{"formula": "cubic bismuth gallium oxide Bi₃Ga₅O₁₂", "sg": "#230", "case": "gallium-on-bismuth antisite defect", "xc": "DD-RSH-CAM", "remark": "further charges may be stable", "(0/2-) defect level above the top of the valence band [eV]": 3.88, "(0/2-) defect level below the bottom of the conduction band [eV]": 1.28}